RuAl2 (space group I4/mmm), uniaxial strain ∥ [110]: -2.25%, transverse dimensions constant / GAM / minimum optical phonon frequency ω_min at the Γ point (imaginary modes negative) 285.0 cm-1
Y2SnSe4 (space group Pnma) / r2SCAN+rVV10 / E_form -1.66 eV/atom
chromium(II) fluoride (space group P21/c) / r2SCAN+U / magnetic moment 1.33 Bohr magnetons per atom
NiHf2S4 (space group Cm), electrons / HSE06 + SOC / 600 K Seebeck coefficient when doped to 1e+18 carriers per cubic centimeter -672 μV K⁻¹ / 600 K Seebeck coefficient when doped to 1e+19 carriers per cubic centimeter -475 μV K⁻¹ / 600 K Seebeck coefficient when doped to 1e+20 carriers per cubic centimeter -280 μV K⁻¹ / 600 K Seebeck coefficient when doped to 1e+21 carriers per cubic centimeter -103 μV K⁻¹